Compound, Symmetry, System, Method, Calculated E_g (direct) [eV]
K₂Pt₄SeS₅, Cm, cell parameters taken from Rb₂Pt₄SeS₅, r2SCANh, 2.092